DFT results

crystal & symmetry & case & theory & density of electronic states g(E) within roughly 0.2 eV on either side of the Fermi level [states/eV per atom] & degree of spin polarisation around E$_F$ [%] & maximum atom-resolved spin moment [μB] \\
\hline
tricobalt boride & #62 & (100)-oriented surface, slab thickness = 7.6 Å & HSE06 & 0.200 & 7.81 & 2.138 \\